DFT results

amorphous titanium lanthanum niobium oxide (La/(Ti+La+Nb) = 0.32, Nb/(Ti+La+Nb) = 0.2) by r2SCAN+rVV10 (remark: a learned potential made the glass) → S_vib at T = 300 K 2.43 k_B per atom, energy of zero-point motion 67.9 meV per atom
amorphous Si48B27N25 at 2.576 g/cm³ by r2SCAN+rVV10 (remark: a learned potential made the glass) → S_vib at T = 300 K 1.59 k_B per atom, energy of zero-point motion 97.2 meV per atom
a-SiSrON (38.3 at.% Si, 2.4 at.% Sr, 19.5 at.% O and 39.7 at.% N) by r2SCAN+rVV10 (remark: a learned potential made the glass) → S_vib at T = 300 K 1.41 k_B per atom, energy of zero-point motion 107 meV per atom
a-Ta–Mo–Ni (52 at.% Ta, 38 at.% Mo and 10 at.% Ni) by DFT-r2SCAN (remark: a learned potential made the glass; some cells are partly ordered) → S_vib at T = 300 K 4.45 k_B per atom, energy of zero-point motion 27.1 meV per atom
a-Si0.2C0.637N0.163:H (20 at.% H, mass density 2.572 g cm⁻³) by r2SCAN+rVV10 (remark: a learned potential made the glass; the alloy has partly unmixed) → S_vib at T = 300 K 0.794 k_B per atom, energy of zero-point motion 174 meV per atom
a-Zn-In-Sn-O (cation ratio Zn:In:Sn = 63:26:11) by r2SCAN+rVV10 (remark: a learned potential made the glass) → S_vib at T = 300 K 2.77 k_B per atom, energy of zero-point motion 59.0 meV per atom
amorphous boron silicon phosphorus oxide (Si/(B+Si+P) = 0.32, P/(B+Si+P) = 0.23) by r2SCAN+rVV10 (remark: a learned potential made the glass; the cells have voids) → S_vib at T = 300 K 1.64 k_B per atom, energy of zero-point motion 116 meV per atom
a-As–S (43 at.% As and 57 at.% S) by r2SCAN+rVV10 (remark: a learned potential made the glass) → S_vib at T = 300 K 4.13 k_B per atom, energy of zero-point motion 36.9 meV per atom
amorphous Al75La25 oxide by r2SCAN+rVV10 (remark: a learned potential made the glass) → S_vib at T = 300 K 2.01 k_B per atom, energy of zero-point motion 81.1 meV per atom
a-Zr-Si-O (cation ratio Zr:Si = 83:17) by r2SCAN+rVV10 (remark: a learned potential made the glass) → S_vib at T = 300 K 2.16 k_B per atom, energy of zero-point motion 74.1 meV per atom
amorphous silicon strontium calcium oxide (Sr/(Si+Sr+Ca) = 0.12, Ca/(Si+Sr+Ca) = 0.08) by r2SCAN+rVV10 (remark: a learned potential made the glass) → S_vib at T = 300 K 1.90 k_B per atom, energy of zero-point motion 96.7 meV per atom
amorphous silicon yttrium boron oxide (Y/(Si+Y+B) = 0.35, B/(Si+Y+B) = 0.2) by r2SCAN+rVV10 (remark: a learned potential made the glass) → S_vib at T = 300 K 1.92 k_B per atom, energy of zero-point motion 94.7 meV per atom
amorphous Nb55Ga45 oxide by r2SCAN+rVV10 (remark: a learned potential made the glass) → S_vib at T = 300 K 2.37 k_B per atom, energy of zero-point motion 72.2 meV per atom
amorphous Ta78Nb12Hf10 oxide by r2SCAN+rVV10 (remark: a learned potential made the glass) → S_vib at T = 300 K 2.47 k_B per atom, energy of zero-point motion 71.3 meV per atom
a-W–Zr–Al–Cu (53 at.% W, 28 at.% Zr, 14 at.% Al and 5 at.% Cu) by DFT-r2SCAN (remark: a learned potential made the glass) → S_vib at T = 300 K 4.29 k_B per atom, energy of zero-point motion 29.6 meV per atom
amorphous Hf55Nb45 oxide by r2SCAN+rVV10 (remark: a learned potential made the glass) → S_vib at T = 300 K 2.37 k_B per atom, energy of zero-point motion 70.0 meV per atom
a-In–Sb–Te (14 at.% In, 10 at.% Sb and 76 at.% Te) by r2SCAN+rVV10 (remark: a learned potential made the glass) → S_vib at T = 300 K 6.09 k_B per atom, energy of zero-point motion 16.9 meV per atom
a-GeTeSe (atomic ratio Ge:Te:Se = 50:25:25) by r2SCAN+rVV10 (remark: a learned potential made the glass) → S_vib at T = 300 K 5.14 k_B per atom, energy of zero-point motion 23.6 meV per atom
amorphous Ag21Sb7S72 by r2SCAN+rVV10 (remark: a learned potential made the glass) → S_vib at T = 300 K 4.39 k_B per atom, energy of zero-point motion 35.3 meV per atom
amorphous Ta51Si35Hf14 oxide by r2SCAN+rVV10 (remark: a learned potential made the glass; the cells have voids) → S_vib at T = 300 K 2.23 k_B per atom, energy of zero-point motion 82.0 meV per atom
a-Si0.514B0.486:H (28 at.% H, mass density 2.081 g cm⁻³) by r2SCAN+rVV10 (remark: a learned potential made the glass) → S_vib at T = 300 K 1.37 k_B per atom, energy of zero-point motion 135 meV per atom
amorphous C46Si24H19N11 at 2.777 g/cm³ by r2SCAN+rVV10 (remark: a learned potential made the glass) → S_vib at T = 300 K 0.861 k_B per atom, energy of zero-point motion 162 meV per atom
a-PbO-Bi2O3-Al2O3-SiO2 (20.3 mol% PbO, 5.2 mol% Bi2O3 and 4.9 mol% Al2O3, balance SiO2) by r2SCAN+rVV10 (remark: a learned potential made the glass) → S_vib at T = 300 K 2.24 k_B per atom, energy of zero-point motion 89.5 meV per atom
a-Co–Nb–B (71 at.% Co, 13 at.% Nb and 16 at.% B) by DFT-r2SCAN (remark: a learned potential made the glass) → S_vib at T = 300 K 3.19 k_B per atom, energy of zero-point motion 45.2 meV per atom
a-Fe–Nb–B (62 at.% Fe, 12 at.% Nb and 26 at.% B) by DFT-r2SCAN (remark: a learned potential made the glass) → S_vib at T = 300 K 2.84 k_B per atom, energy of zero-point motion 52.8 meV per atom
a-HfMgAlON (21.8 at.% Hf, 11.3 at.% Mg, 10.5 at.% Al, 28.2 at.% O and 28.2 at.% N) by r2SCAN+rVV10 (remark: a learned potential made the glass) → S_vib at T = 300 K 2.19 k_B per atom, energy of zero-point motion 73.8 meV per atom
amorphous Al36Si34Y30 oxynitride with 11% N by r2SCAN+rVV10 (remark: a learned potential made the glass) → S_vib at T = 300 K 1.88 k_B per atom, energy of zero-point motion 87.8 meV per atom
a-Ga–Sb–Se (17 at.% Ga, 23 at.% Sb and 60 at.% Se) by r2SCAN+rVV10 (remark: a learned potential made the glass) → S_vib at T = 300 K 5.03 k_B per atom, energy of zero-point motion 24.8 meV per atom
a-Fe–B–P (70 at.% Fe, 24 at.% B and 6 at.% P) by DFT-r2SCAN (remark: a learned potential made the glass) → S_vib at T = 300 K 2.78 k_B per atom, energy of zero-point motion 53.4 meV per atom
amorphous silicon boron phosphorus oxide (B/(Si+B+P) = 0.44, P/(Si+B+P) = 0.06) by r2SCAN+rVV10 (remark: a learned potential made the glass) → S_vib at T = 300 K 1.68 k_B per atom, energy of zero-point motion 115 meV per atom
a-SnO (atomic ratio Sn:O = 33.3:66.7) by r2SCAN+rVV10 (remark: a learned potential made the glass) → S_vib at T = 300 K 2.36 k_B per atom, energy of zero-point motion 69.0 meV per atom
a-W–Si–N (24 at.% W, 36 at.% Si and 40 at.% N) by DFT-r2SCAN (remark: a learned potential made the glass; the alloy has partly unmixed) → S_vib at T = 300 K 2.14 k_B per atom, energy of zero-point motion 78.9 meV per atom